Simulation summary

Ca7Sb3N2 in Cmmm, No. 65
functional: r2SCAN
avg. Im ε_inter for λ from 800 to 2500 nm: 4.4

Ag3Pd3Sc2 in P63/mmc, No. 194
functional: r2SCAN
avg. Im ε_inter for λ from 800 to 2500 nm: 37

PdTi3N in I4/mcm, No. 140
functional: r2SCAN
avg. Im ε_inter for λ from 800 to 2500 nm: 32

AuPd6Ge in P4/mmm, No. 123
functional: r2SCAN
avg. Im ε_inter for λ from 800 to 2500 nm: 50

Zn9Ag2Zr in R-3m, No. 166
functional: r2SCAN
avg. Im ε_inter for λ from 800 to 2500 nm: 39

AgRhCa4 in P4/mmm, No. 123
functional: r2SCAN
avg. Im ε_inter for λ from 800 to 2500 nm: 31

AlGa3Zn4Y2 in P-4m2, No. 115
functional: r2SCAN
avg. Im ε_inter for λ from 800 to 2500 nm: 26

Al2Pd2NiMnTi2 in P-4m2, No. 115
functional: r2SCAN
avg. Im ε_inter for λ from 800 to 2500 nm: 23

Zr2Ru5B2P in P4/mbm
functional: r2SCAN
avg. Im ε_inter for λ from 800 to 2500 nm: 14

Al2RuZr6 in P-62m, No. 189
functional: r2SCAN
avg. Im ε_inter for λ from 800 to 2500 nm: 39

GaRuMnV in P4mm, No. 99
functional: r2SCAN
avg. Im ε_inter for λ from 800 to 2500 nm: 22

AuPd2Mg2 in Cmc21, No. 36
functional: r2SCAN
avg. Im ε_inter for λ from 800 to 2500 nm: 44

Ti5C4O in R-3m
functional: r2SCAN
avg. Im ε_inter for λ from 800 to 2500 nm: 15

AlFe2Y in Pmma, No. 51
functional: r2SCAN
avg. Im ε_inter for λ from 800 to 2500 nm: 38

Pt3La2 in Cmce, No. 64
functional: r2SCAN
avg. Im ε_inter for λ from 800 to 2500 nm: 38

Pd2NbTaB2 in Amm2, No. 38
functional: r2SCAN
avg. Im ε_inter for λ from 800 to 2500 nm: 29

ScCo2CP in Cmcm
functional: r2SCAN
avg. Im ε_inter for λ from 800 to 2500 nm: 30

AlCuCaSi2 in I-4m2, No. 119
functional: r2SCAN
avg. Im ε_inter for λ from 800 to 2500 nm: 13

Au6PdHf2 in C2/m, No. 12
functional: r2SCAN
avg. Im ε_inter for λ from 800 to 2500 nm: 33

La2Ir2Ga in Immm
functional: r2SCAN
avg. Im ε_inter for λ from 800 to 2500 nm: 32

Ga3TcMg2 in R-3m, No. 166
functional: r2SCAN
avg. Im ε_inter for λ from 800 to 2500 nm: 20

Al3Sr2Si in Pmm2, No. 25
functional: r2SCAN
avg. Im ε_inter for λ from 800 to 2500 nm: 9.2

MnNbTi in I4mm, No. 107
functional: r2SCAN
avg. Im ε_inter for λ from 800 to 2500 nm: 34

Rh2RuYC in P4/mmm, No. 123
functional: r2SCAN
avg. Im ε_inter for λ from 800 to 2500 nm: 18

SnY6Te3S2 in C2/m, No. 12
functional: r2SCAN+rVV10
avg. Im ε_inter for λ from 800 to 2500 nm: 11

BaNi2N4 in Cmmm
functional: r2SCAN
avg. Im ε_inter for λ from 800 to 2500 nm: 6.9

Pd2CaAsP in I4mm, No. 107
functional: r2SCAN
avg. Im ε_inter for λ from 800 to 2500 nm: 14

ZnPd6Ba2P in R-3m, No. 166
functional: r2SCAN
avg. Im ε_inter for λ from 800 to 2500 nm: 24

GaMn4Ti5 in P4/mmm, No. 123
functional: r2SCAN
avg. Im ε_inter for λ from 800 to 2500 nm: 31

RhCoTiSc in P4mm, No. 99
functional: r2SCAN
avg. Im ε_inter for λ from 800 to 2500 nm: 32

tetragonal Ni2BaAs2
functional: r2SCAN
avg. Im ε_inter for λ from 800 to 2500 nm: 16

Sn6Fe6Sc in P6/mmm, No. 191
functional: r2SCAN
avg. Im ε_inter for λ from 800 to 2500 nm: 38